compound  space group  case  functional  result
Sr4AgGa3  #25  -  r2SCAN meta-GGA  stiffness coefficient c44 18.1 GPa; stiffness coefficient c55 11.9 GPa; stiffness coefficient c66 19.8 GPa
CsKYb2P2  P4mm  at 300 K  r2SCAN+rVV10  median phonon group velocity (heat-carrying modes, κ_max direction) 1.1 km s⁻¹; τ_median of heat carriers along the axis of largest κ 7.0 ps
LaScMgZn  P4mm  -  r2SCAN meta-GGA  average La Bader charge 0.81 e; average Sc Bader charge 1.20 e; average Mg Bader charge -0.20 e; average Zn Bader charge -1.81 e
Li2SrMnCl6  #146  -  HSE06 hybrid DFT  max. abs. magnetic moment per Mn atom (within atomic spheres) 4.52 μ_B